Simulation summary

| Formula | Space group | Functional | Remark | Formation energy [eV/atom] |
|---|---|---|---|---|
| ordered Cd₀.₇₅Hg₀.₂₅Se | Pmn2₁, no. 31 | LDA | doubtful: it includes the strain energy of another functional's geometry | -0.4 |
| ordered W₀.₅Mo₀.₅Ru | I4/mmm, no. 139 | RPA@r2SCAN | - | 0.1 |
| La-Au-In compound LaAu₂In₃ | C2/m, no. 12 | r2SCAN | - | -0.6 |
| Au₂HgSnS₃Te | Cm, no. 8 | r2SCAN+SOC | doubtful: it includes the strain energy of another functional's geometry | -0.2 |
| magnesium copper gallium selenide Mg₂CuGaSe₄ | Aem2, no. 39 | r2SCAN | - | -1.0 |
| La-Zn-Sn compound La₅Zn₂Sn₅ | C2/m, no. 12 | r2SCAN | - | -0.8 |
| ScSiSe₃ | P3̄1m, no. 162 | r2SCAN | - | -1.2 |
| calcium scandium silicide CaSc₂Si₂ | Pnma, no. 62 | r2SCAN | - | -0.6 |
| sodium calcium iridium hydride NaCaIrH₆ | F4̄3m, no. 216 | HSE06 | - | -0.6 |
| hafnium ruthenium tantalum oxide HfRuTaO₇ | P2₁/c, no. 14 | r2SCAN+rVV10 | - | -2.6 |
| ScVO₂(TeO₃)₂ | P2₁/c, no. 14 | HSE06 | - | -2.0 |
| Fe-Rh-Ir compound FeRh₉Ir₂ | P4/mmm, no. 123 | r2SCAN | - | 0.0 |
| RbTlInCl6 | P312 | r2SCAN+rVV10 | - | -1.5 |
| molybdenum manganese nitride MoMn₃N | Pm3̄m, no. 221 | r2SCAN | - | -0.1 |
| ordered Hf₀.₅Ti₀.₅C | R3̄m, no. 166 | r2SCAN | - | -1.0 |
| FeRu6P4 | P-6m2 | r2SCAN | - | -0.4 |
| TaReMoP3 | Cm | PBEsol | - | -0.7 |
| ordered Mg₀.₅Zn₁.₅Zr | P4/mmm, no. 123 | r2SCAN | - | -0.2 |
| hafnium gallium boride Hf₂GaB₆ | P6/mmm, no. 191 | MS2 | - | -0.5 |
| Si₆Sn₅ | C2/c, no. 15 | PET-OMat-S (machine-learned potential) | - | 0.3 |
| Ca-Mg-Ga compound CaMg₅Ga₂ | Immm, no. 71 | r2SCAN | - | -0.2 |
| Sm2Zn(SO4)2(TeO3)2 | P-1 | r2SCAN | - | -2.1 |
| NbAu2 | I4/mmm | r2SCAN | - | -0.1 |
| hafnium niobium boride HfNbB₄ | Immm, no. 71 | r2SCAN | - | -0.9 |